r²SCAN+U+rVV10 predicts that Cl6 Mn1 Zr2 (P-3m1) has a shear modulus of 20 GPa and a Young's modulus of 50 GPa.
r²SCAN gives La5ZnGa2 (I4/mcm) a net moment of 0.14 μB per atom.
r²SCAN+rVV10 predicts that the Ag1 Cu1 Te3 Zr1 (100) surface (C2/m) (terminated by Cu over Te) has an outer atoms move out from slab middle (Cu) of -0.40 Å.
r²SCAN+U predicts that BaDyCo4O7 (Cmc21) has a nearest neighbours (Co–O) of 1.85 Å, a nearest neighbours (Dy–O) of 2.22 Å and a nearest neighbours (Ba–O) of 2.79 Å.
r²SCAN predicts that In1 Mn1 Ni2 (I4/mmm) has a colour CIELAB (L*) of 76, a colour CIELAB (a*) of -4, a colour CIELAB (b*) of 13 and a colour CIELAB (C*) of 14.
vdW-DF3-opt2 gives EuO (Fm-3m) a bulk modulus of 109 GPa. In the lab, it shows a bulk modulus of 110 GPa (298 K).
r²SCAN+rVV10 predicts that Au (110) (Fm-3m) on CuI (110) (F-43m) has a shortest distance across of 2.54 Å and an interface dipole of 0.0289 eV.
r²SCAN gives Zr2Rh3Zn (P-3m1) a volume of 16.2 Å³ per atom.